Formula; Symmetry; Functional; Remark; E_form [eV atom⁻¹]
Ti4PSe5; C2/m; r2SCAN; -; -1.3
RbThSe2F; P21/m; r2SCAN+rVV10; -; -2.5
La4Pd; I4/m; r2SCAN; -; -0.3
Ir5CuAl4; P4/mmm; LDA; doubtful: it includes the strain energy of another functional's geometry; -0.7
Sr2TlInCl2Br4; Pm; rSCAN; doubtful: it includes the strain energy of another functional's geometry; -2.0
CaSb4Te4; P-3m1; r2SCAN+rVV10; -; -0.5
Pt5PdS12; C2/m; rev-vdW-DF2; -; -0.4
kagome Fe3Sn2; -; r2SCAN+D4; -; 0.1